formula & space group & method & energy above hull [meV/atom] & cohesive energy [eV/atom] & density [g/cm³] & formation energy with spin-orbit coupling [eV/atom] \\
\hline
cubic Ba2ZnAmO6 & Fm-3m & r²SCAN & 0.0 & 5.01 & 7.77 & -2.604 \\